Calculated properties

## SrCu2F8 [I422]
r2SCAN meta-GGA results
energy above the ground-state hull: 61 meV atom⁻¹
cohesive energy: 3.81 eV/atom
calculated density: 3.80 g/cm3

## chalcopyrite ZnSnAs2
GW (G0W0 from r2SCAN) results
calculated lowest direct bandgap: 0.68 eV
Z(VBM): 0.74
spectral weight of the quasiparticle peak at the CBM: 0.75
calculated band gap in the presence of spin-orbit coupling: 0.58 eV
calculated minimum vertical band gap in the presence of SOC: 0.58 eV
observed: band gap 0.7 eV

## AcPSe3 [P21/m]
r2SCANh results
formation energy from the elements: -1.32 eV/atom

## SrGe2P2 [R-3m], at 300 K
r2SCAN+rVV10 results
phononic part of the thermal conductivity: 6.0 W m-1 K-1
isotopically pure lattice thermal conductivity: 6.3 W m-1 K-1
polycrystalline lattice thermal conductivity (100 nm grain size): 4.5 W m-1 K-1
phonon thermal diffusivity Dph: 3.4 mm²/s
volumetric specific heat at constant volume: 1.77 MJ/(m³ K)
specific-heat-weighted anharmonic phonon linewidth in percent of frequency: 1.4

## monoclinic Ga2O3, Sn(Ga)–Li(Ga) center
PBE0 results
(2+/+) double donor level above the valence band: 1.18 eV
(+/0) donor level above the valence band: 1.38 eV
acceptor ionization energy (0/−): 1.57 eV

## Be2SnPbBi4 [I-4]
PET-OMAD-S (machine-learned potential) results
remark: without LO-TO splitting
maximum zone-center phonon frequency (no LO-TO splitting): 460 1/cm

## SnMoO3 [P2_1/c]
r2SCAN+rVV10 results
cell volume per atom: 14.2 Å³ per atom

## Pb2B2O5 [P1], point defect Eu(Pb), Wyckoff position 1a (0.66, 0.47, 0.66)
r2SCAN with HSE06 band edges results
ZPL (e⁻ capture at q = +1): 1.99 eV
lattice relaxation energy for electron capture by the +1 charge state: 0.54 eV
⟨ħω⟩ (e⁻ capture, initial q = +1): 56 meV
classical energy barrier to non-radiative electron capture by the defect in charge state +1: 0.98 eV
luminescence peak if a centre of charge +1 captures an electron radiatively: 1.45 eV
emission linewidth at 300 K for electron capture by the +1 charge state: 0.46 eV

## B11 TiAg, under uniaxial strain of -1.6% in the [110] direction
DFT (PBEsol) results
remark: doubtful
DOS near EF (about ±0.2 eV): 0.494 states/eV per atom
average band velocity magnitude at EF: 3.401 10⁵ m/s

## La4GeSe2S [Imma]
HSE06 hybrid DFT results
calculated bandgap energy: 0.00 eV

## Cu3Sb [I4/mmm]
DFT (PBEsol) results
product of resistivity and electron mean free path in the ab plane: 8.088 10⁻¹⁶ Ω m²
out-of-plane (c-axis) ρλ product: 8.111 10⁻¹⁶ Ω m²

## Ho2Te5O13 [P-1]
r2SCAN+rVV10 results
O 2p PDOS per atom integrated over occupied states: 5.0
DOS-weighted average of E − E_VBM over occupied O 2p states: -2.70 eV

## YPt2Ag [I4/mmm]
PET-OMAD-S (machine-learned potential) results
lowest q = 0 optical phonon frequency ν_opt (minus sign if imaginary): 105.5 1/cm

## CsK2OsO4 [I-4m2]
r2SCAN meta-GGA results
VB1–VB2 splitting in the spin channel of the VBM: 1.56 eV

## LiVCoAl [F-43m], (001) plane strained biaxially by +2.4%, remaining dimensions unchanged
HSE06 hybrid DFT results
average nearest-neighbour interatomic distance: 2.503 angstrom
min. Co–1NN distance: 2.503 angstrom
maximum first-shell Co–neighbour separation r_max: 2.503 angstrom

## double perovskite Sr2NdTaO6, point defect Vac(Sr), defect formation energy minimized over growth conditions
r2SCAN with HSE06 band edges results
E_form at the VBM (q = +1): 2.42 eV
E_form at the VBM (q = -1): 4.72 eV
E_form at the VBM (q = -2): 6.00 eV